r²SCAN+SOC predicts that positive charge carriers (holes) in Al2Ca2MgO12Si3 [No. 1] (remark: The holes are so heavy that they may hop rather than move in bands, which the calculation assumes) has a Seebeck coefficient at 600 K (doping 1e+18 per cm³) of 847 μV/K, a Seebeck coefficient at 600 K (doping 1e+19 per cm³) of 648 μV/K, a Seebeck coefficient at 600 K (doping 1e+20 per cm³) of 450 μV/K and a Seebeck coefficient at 600 K (doping 1e+21 per cm³) of 250 μV/K.
r²SCAN+SOC gives positive charge carriers (holes) in InLaS3 [No. 62] (remark: The undoped crystal's own electrons and holes change the coefficient by 10 μV/K or more up to 10¹⁸ per cm³ at 900 K, and the second set's often at heavier doping and lower temperature too. Those values hang on the gap, and on giving electrons and holes the same relaxation time. r2SCAN usually makes a gap too narrow. HSE06 gives these bands a gap of 1.79 eV) a Seebeck coefficient at 600 K (doping 1e+18 per cm³) of 712 μV/K, a Seebeck coefficient at 600 K (doping 1e+19 per cm³) of 514 μV/K, a Seebeck coefficient at 600 K (doping 1e+20 per cm³) of 317 μV/K and a Seebeck coefficient at 600 K (doping 1e+21 per cm³) of 126 μV/K.
r²SCAN+SOC predicts that positive charge carriers (holes) in lanthanum dititanate [No. 4] (remark: The holes are so heavy that they may hop rather than move in bands, which the calculation assumes) has a Seebeck coefficient at 600 K (doping 1e+18 per cm³) of 774 μV/K, a Seebeck coefficient at 600 K (doping 1e+19 per cm³) of 575 μV/K, a Seebeck coefficient at 600 K (doping 1e+20 per cm³) of 377 μV/K and a Seebeck coefficient at 600 K (doping 1e+21 per cm³) of 183 μV/K.
HSE06+SOC gives positive charge carriers (holes) in titanium(IV) oxysulfate [No. 62] a Seebeck coefficient at 600 K (doping 1e+18 per cm³) of 734 μV/K, a Seebeck coefficient at 600 K (doping 1e+19 per cm³) of 536 μV/K, a Seebeck coefficient at 600 K (doping 1e+20 per cm³) of 337 μV/K and a Seebeck coefficient at 600 K (doping 1e+21 per cm³) of 134 μV/K.
HSE06+SOC gives free carriers (electrons) in CuOSbSe2Sr [No. 11] a Seebeck coefficient at 600 K (doping 1e+18 per cm³) of -598 μV/K, a Seebeck coefficient at 600 K (doping 1e+19 per cm³) of -400 μV/K, a Seebeck coefficient at 600 K (doping 1e+20 per cm³) of -205 μV/K and a Seebeck coefficient at 600 K (doping 1e+21 per cm³) of -52 μV/K.
r²SCAN+SOC gives holes in Cs3HSe2O8 [C2/m] (remark: The holes are so heavy that they may hop rather than move in bands, which the calculation assumes) a Seebeck coefficient at 600 K (doping 1e+18 per cm³) of 845 μV/K, a Seebeck coefficient at 600 K (doping 1e+19 per cm³) of 646 μV/K, a Seebeck coefficient at 600 K (doping 1e+20 per cm³) of 448 μV/K and a Seebeck coefficient at 600 K (doping 1e+21 per cm³) of 250 μV/K.
r²SCAN+SOC gives free carriers (electrons) in ordered In0.125Al0.875N [No. 8] a Seebeck coefficient at 600 K (doping 1e+18 per cm³) of -428 μV/K, a Seebeck coefficient at 600 K (doping 1e+19 per cm³) of -235 μV/K and a Seebeck coefficient at 600 K (doping 1e+20 per cm³) of -83 μV/K.
HSE06+SOC gives positive charge carriers (holes) in Ba3Bi2S4Te2 [No. 166] a Seebeck coefficient at 600 K (doping 1e+18 per cm³) of 78 μV/K, a Seebeck coefficient at 600 K (doping 1e+19 per cm³) of 232 μV/K and a Seebeck coefficient at 600 K (doping 1e+20 per cm³) of 82 μV/K.
r²SCAN+SOC predicts that free carriers (electrons) in ordered In0.5Ga0.5F3 [No. 148] has a Seebeck coefficient at 600 K (doping 1e+18 per cm³) of -498 μV/K, a Seebeck coefficient at 600 K (doping 1e+19 per cm³) of -302 μV/K and a Seebeck coefficient at 600 K (doping 1e+20 per cm³) of -127 μV/K.
r²SCAN+SOC gives free carriers (electrons) in As2P6Sr5 [No. 12] a Seebeck coefficient at 600 K (doping 1e+18 per cm³) of -636 μV/K, a Seebeck coefficient at 600 K (doping 1e+19 per cm³) of -440 μV/K, a Seebeck coefficient at 600 K (doping 1e+20 per cm³) of -256 μV/K and a Seebeck coefficient at 600 K (doping 1e+21 per cm³) of -90 μV/K.
HSE06+SOC predicts that positive charge carriers (holes) in GaLaOS2 [No. 57] has a Seebeck coefficient at 600 K (doping 1e+18 per cm³) of 681 μV/K, a Seebeck coefficient at 600 K (doping 1e+19 per cm³) of 483 μV/K, a Seebeck coefficient at 600 K (doping 1e+20 per cm³) of 284 μV/K and a Seebeck coefficient at 600 K (doping 1e+21 per cm³) of 95 μV/K.
HSE06+SOC gives positive charge carriers (holes) in trigonal yttrium oxide sulfide a Seebeck coefficient at 600 K (doping 1e+18 per cm³) of 684 μV/K, a Seebeck coefficient at 600 K (doping 1e+19 per cm³) of 486 μV/K, a Seebeck coefficient at 600 K (doping 1e+20 per cm³) of 292 μV/K and a Seebeck coefficient at 600 K (doping 1e+21 per cm³) of 114 μV/K.